## ScGaSi2 [P-3m1, #164]
SevenNet-l3i5 (machine-learned potential) results
conventional cell volume (8 atoms): 147.3 Å³

## O3-LiCoO2
DFT-PBE results
conventional cell volume (hexagonal axes): 99.52 Å³
number of atoms in the cell: 12

## HgZn4Te5 [I-4m2]
r2SCAN+SOC results
conventional cell volume: 596.3 Å³
number of atoms in the cell: 20

## Cs2Se [P21/c, #14]
PET-OMAD-S (machine-learned potential) results
conventional cell volume (Z = 4): 507.5 Å³
volume per atom: 42.29 Å³

## CdHgSeTe [Pm, #6]
MACE-MPA-0 (machine-learned potential) results
conventional cell volume: 269.7 Å³
number of atoms in the cell: 8

## CaCo2O4 [Pmmn, #59]
DFT-r2SCAN results
conventional cell volume (Z = 4): 298.3 Å³

## Au2Cu2SnSb [I4mm, #107]
MACE-MPA-0 (machine-learned potential) results
conventional cell volume: 228.6 Å³
number of atoms in the cell: 12

## La5CoGe2 [Pnma, #62]
DFT-r2SCAN results
conventional cell volume: 910.1 Å³
number of atoms in the cell: 32

## SrNi2Ga2 [Fddd, #70]
DFT-r2SCAN results
conventional cell volume (40 atoms): 745.6 Å³

## Ga4Al2PSb5 [P3m1]
DFT (LDA) results
conventional cell volume (Z = 1): 318.0 Å³

## LaRuN2 [P4/mmm, #123]
DFT-PBEsol results
conventional cell volume: 54.52 Å³
number of atoms in the cell: 4

## Co3In [P21/m, #11]
DFT-r2SCAN results
conventional cell volume: 230.1 Å³
number of atoms in the cell: 16

## CrFeNi2 [P4/mmm, #123]
DFT-r2SCAN results
conventional cell volume (Z = 1): 45.68 Å³

## CrWN2 [P-3m1, #164]
DFT-PBEsol results
remark: doubtful
conventional cell volume (Z = 1): 35.86 Å³
volume per atom: 8.966 Å³

## BaPbTiO4 [P21, #4]
DFT-r2SCAN results
conventional cell volume (14 atoms): 255.2 Å³
volume per atom: 18.23 Å³

## AgAlTe2 [Amm2, #38]
DFT-PBEsol results
conventional cell volume (32 atoms): 970.9 Å³
volume per atom: 30.34 Å³

## AcCuOTe [P4/nmm]
TM results
conventional cell volume: 167.7 Å³
number of atoms in the cell: 8

## Pd3Ge [P63/mmc]
PET-OMat-S (machine-learned potential) results
conventional cell volume (8 atoms): 121.6 Å³

## Ti3S4F [P63/mmc, #194]
r2SCAN+rVV10 results
conventional cell volume (16 atoms): 287.4 Å³
volume per atom: 17.96 Å³

## Ba4SbTe2I [Cmme]
DFT-PBEsol results
remark: doubtful: it relaxed to a cell whose proportions differ from the given one's by over 8%
conventional cell volume (Z = 4): 1354 Å³

## alpha-Bi2O3
DFT-PBEsol results
conventional cell volume (20 atoms): 325.4 Å³
volume per atom: 16.27 Å³

## BaAg2SiTe4 [I222, #23]
r2SCAN+rVV10 results
conventional cell volume (16 atoms): 503.4 Å³

## Sc2In2N3 [P3m1]
DFT-r2SCAN results
conventional cell volume (77 atoms): 1272 Å³

## Ti4FeIr2Ni [R-3m]
MACE-MPA-0 (machine-learned potential) results
conventional cell volume (hexagonal axes, Z = 3): 345.8 Å³